## platinum selenide (Pt<sub>5</sub>Se<sub>4</sub>) (#14)
PET-MAD (a learned potential that was trained on r²SCAN), at its own relaxed structure and not DFT's results
cell volume: 339.3 Å³
number of formula units Z: 2
volume per atom: 18.85 Å³

## lead zirconate titanate 50/50 (#107)
PBE results
cell volume: 291.4 Å³
number of atoms in the cell: 20

## aluminium antimonate (#109)
HSE06 results
cell volume (24 atoms): 243.8 Å³

## Cs<sub>3</sub>WAsSe<sub>3</sub> (#62)
r2SCAN results
cell volume: 1275 Å³
number of atoms in the cell: 32